## Co3 Ge1 [Immm, #71], double counting: fixed, bands: r2scan, kelvin: 600
r²SCAN+DMFT at 600 K with a fixed double counting results
magnetic ions' share of the states at the poorer edge of the gap by DMFT, taken as 0 if there is no gap or a wide band sets it: 0.00 %

## Cr2 Ga1 [P3̄m1, #164], double counting: fixed, kelvin: 600
PBEsol+DMFT at 600 K with a fixed double counting results
magnetic ions' share of the states at the poorer edge of the gap by DMFT, taken as 0 if there is no gap or a wide band sets it: 0.00 %

## C7 Ca1 Co7 Y6 [P4₂/mmc, #131], double counting: fixed, bands: r2scan, kelvin: 600
r²SCAN+DMFT at 600 K with a fixed double counting results
magnetic ions' share of the states at the poorer edge of the gap by DMFT, taken as 0 if there is no gap or a wide band sets it: 0.00 %

## Co1 La1 Si1 [P4/nmm, #129], double counting: fixed, bands: pbesol, kelvin: 600
PBEsol+DMFT at 600 K with a fixed double counting results
magnetic ions' share of the states at the poorer edge of the gap by DMFT, taken as 0 if there is no gap or a wide band sets it: 0.00 %

## ScHf7NiPd9Sn8 [R3m], double counting: fixed, bands: r2scan, kelvin: 600
r²SCAN+DMFT at 600 K with a fixed double counting results
magnetic ions' share of the states at the poorer edge of the gap by DMFT, taken as 0 if there is no gap or a wide band sets it: 0.00 %

## Fe5 Hf3 Nb2 Sb5 [Imm2, #44], double counting: fixed, bands: r2scan, kelvin: 600
r²SCAN+DMFT at 600 K with a fixed double counting results
magnetic ions' share of the states at the poorer edge of the gap by DMFT, taken as 0 if there is no gap or a wide band sets it: 0.00 %

## B2 VRu [Pm3̄m, #221], double counting: fixed, bands: r2scan, kelvin: 600
r²SCAN+DMFT at 600 K with a fixed double counting results
magnetic ions' share of the states at the poorer edge of the gap by DMFT, taken as 0 if there is no gap or a wide band sets it: 0.00 %

## Ba1 K5 Nb6 O18 [P3̄m1, #164], double counting: following, bands: r2scan, kelvin: 600
r²SCAN+DMFT at 600 K results
magnetic ions' share of the states at the poorer edge of the gap by DMFT, taken as 0 if there is no gap or a wide band sets it: 0.00 %

## Al4 B4 Mg1 O16 V3 [Pm, #6]
r²SCAN+DMFT at 600 K results
magnetic ions' share of the states at the poorer edge of the gap by DMFT, taken as 0 if there is no gap or a wide band sets it: 16 %

## Co1 Ga1 Mn1 [I4mm, #107]
PBEsol+DMFT at 600 K with a fixed double counting results
magnetic ions' share of the states at the poorer edge of the gap by DMFT, taken as 0 if there is no gap or a wide band sets it: 0.00 %

## Fe5Sn7 [I4mm]
PBEsol+DMFT at 600 K with a fixed double counting results
magnetic ions' share of the states at the poorer edge of the gap by DMFT, taken as 0 if there is no gap or a wide band sets it: 0.00 %
mean lasting moment of the Fe atoms by DMFT: 1.43 μB

## β-MnO₂ [P4₂/mnm, #136], double counting: following, bands: pbesol, kelvin: 600
PBEsol+DMFT at 600 K with no U on the anions results
magnetic ions' share of the states at the poorer edge of the gap by DMFT, taken as 0 if there is no gap or a wide band sets it: 52 %

## Co1 Ga1 Zn1 [P4/nmm, #129], j: 0.2, double counting: fixed, bands: pbesol, kelvin: 600
PBEsol+DMFT at 600 K with J = 0.2 eV and a fixed double counting results
magnetic ions' share of the states at the poorer edge of the gap by DMFT, taken as 0 if there is no gap or a wide band sets it: 0.00 %

## C3 Li1 Mn4 [P4/mmm, #123], double counting: fixed, bands: pbesol, kelvin: 600
PBEsol+DMFT at 600 K with a fixed double counting results
magnetic ions' share of the states at the poorer edge of the gap by DMFT, taken as 0 if there is no gap or a wide band sets it: 0.00 %

## Ca3 La1 N6 Ni1 Ti2 [I4mm, #107], u: 4.5, j: 0.93, double counting: fixed, bands: pbesol, kelvin: 600
PBEsol+DMFT at 600 K with U = 4.5 eV, J = 0.93 eV and a fixed double counting results
magnetic ions' share of the states at the poorer edge of the gap by DMFT, taken as 0 if there is no gap or a wide band sets it: 0.00 %

## Ca1 O4 Ti2 [Cmcm, #63], double counting: following, bands: pbesol, kelvin: 600
PBEsol+DMFT at 600 K with no U on the anions results
magnetic ions' share of the states at the poorer edge of the gap by DMFT, taken as 0 if there is no gap or a wide band sets it: 0.00 %

## Se1 V1 [P6₃/mmc, #194], double counting: following, bands: r2scan, kelvin: 600
r²SCAN+DMFT at 600 K results
magnetic ions' share of the states at the poorer edge of the gap by DMFT, taken as 0 if there is no gap or a wide band sets it: 86 %

## Ga1 Ni18 O38 [R3̄, #148], double counting: following, bands: r2scan, kelvin: 600
r²SCAN+DMFT at 600 K results
magnetic ions' share of the states at the poorer edge of the gap by DMFT, taken as 0 if there is no gap or a wide band sets it: 0.00 %

## MnO3 [Pm-3m], j: 1.1, double counting: fixed, bands: pbesol, kelvin: 600
PBEsol+DMFT at 600 K with J = 1.1 eV and a fixed double counting results
magnetic ions' share of the states at the poorer edge of the gap by DMFT, taken as 0 if there is no gap or a wide band sets it: 0.00 %

## Fe1 Gd1 Sb3 [Pbcm, #57]
r²SCAN+DMFT at 600 K with a fixed double counting results
magnetic ions' share of the states at the poorer edge of the gap by DMFT, taken as 0 if there is no gap or a wide band sets it: 0.00 %
mean lasting moment of the Fe atoms by DMFT: 0.68 μB

## La4 Ni3 Sn4 [R3, #146]
PBEsol+DMFT at 600 K with a fixed double counting results
magnetic ions' share of the states at the poorer edge of the gap by DMFT, taken as 0 if there is no gap or a wide band sets it: 0.00 %

## Cu2 Mg3 O5 [C2, #5]
PBEsol+DMFT at 600 K results
magnetic ions' share of the states at the poorer edge of the gap by DMFT, taken as 0 if there is no gap or a wide band sets it: 58 %

## Cr6 Ga4 Pd1 [Cmc2₁, #36]
PBEsol+DMFT at 600 K with a fixed double counting results
magnetic ions' share of the states at the poorer edge of the gap by DMFT, taken as 0 if there is no gap or a wide band sets it: 0.00 %

## NiWO4 [P2/c], u: 7.1, double counting: following, bands: r2scan, kelvin: 600
r²SCAN+DMFT at 600 K with U = 7.1 eV results
magnetic ions' share of the states at the poorer edge of the gap by DMFT, taken as 0 if there is no gap or a wide band sets it: 19 %